{"compound": "C14H26N2O8", "space_group": "C2", "method": "r2SCAN+rVV10", "n-type DOS effective mass [mₑ]": 8.9, "conduction band effective density of states Nc at 300 K [cm^-3]": 6.7e+20, "gap to the next-higher conduction band [eV]": 2.44, "effective mass of holes [mₑ]": 8.0, "valence-band density-of-states effective mass [mₑ]": 9.0, "effective DOS Nv (T = 300 K) [cm^-3]": 6.7e+20}
{"compound": "TlAlGeS3", "space_group": "P21/m, #11", "system": "sulfur-site vacancy, Wyckoff position 2e (0.64, 0.25, 0.4), at the chemical potential limit most favorable to the defect", "method": "r2SCAN with HSE06 band edges", "remark": "further charges may be stable", "formation energy for EF in the middle of the band gap [eV]": 1.62}
{"compound": "La5Cu2Au", "space_group": "I4/mcm", "method": "r²SCAN", "formation energy from the elements [eV per atom]": -0.27}
{"compound": "TiTaN2 (titanium tantalum nitride)", "space_group": "P-3m1, #164", "method": "GGA-PBEsol", "remark": "without LO-TO splitting", "maximum zone-center phonon frequency (no LO-TO splitting) [cm-1]": 547}
{"compound": "cubic LiI", "system": "lattice parameters and atomic positions from r2SCAN+rVV10", "method": "HSE06, changed by as much as spin-orbit coupling changes the semilocal one", "calculated VBM–CBM gap [eV]": 4.97, "expt.": "band gap 5.9 eV"}
{"compound": "Pa3TeBr7", "space_group": "P3m1, #156", "method": "r2SCAN+rVV10", "mn* parallel to the (001) plane [mₑ]": 4.7}
{"compound": "Ca2Pd6Si3 (calcium palladium silicide)", "space_group": "P-62m, #189", "method": "r²SCAN", "B0 [GPa]": 115}
{"compound": "MgAu6Sn", "space_group": "P4/mmm", "method": "r²SCAN", "Au 5d electron count per atom (filled states)": 9.8, "Au 5d-band center vs. EF (occupied states) [eV]": -4.65, "Sn 5s electron count per atom (filled states)": 1.7, "Sn 5s-band center vs. EF (occupied states) [eV]": -7.29, "Sn 5p electron count per atom (filled states)": 2.9, "Sn 5p-band center vs. EF (occupied states) [eV]": -3.99}
{"compound": "intermetallic CrIr8", "space_group": "I4/mmm, #139", "method": "r²SCAN", "average Bader volume of Cr [Å³]": 8.6, "average Bader volume of Ir [Å³]": 14.7}
{"compound": "CaGeO3 wollastonite", "space_group": "P-1, #2", "system": "+2.4% biaxial strain in (001), no Poisson relaxation", "method": "r²SCAN", "electron effective mass m* [mₑ]": 0.45}
{"compound": "4H-SiC", "space_group": "P63mc", "system": "Ti on Si's site, site 2a at 0 0 0", "method": "HSE06", "PL FWHM (300 K, hole capture, initial charge -1) [eV]": 0.49}
{"compound": "AgZnVO4 (silver zinc vanadium oxide)", "space_group": "I-4, #82", "method": "r²SCAN", "average volume per atom [Å^3/atom]": 15.2}